DFT results

crystal, symmetry, functional, energy above hull [meV/atom], cohesive energy [eV/atom], states at Fermi level [per eV per atom], unenhanced Sommerfeld coefficient [mJ/(mol K²)], density [g/cm³]
YZn2Al3, C2/m, r2SCAN, 110, 3.25, 0.34, 4.80, 4.67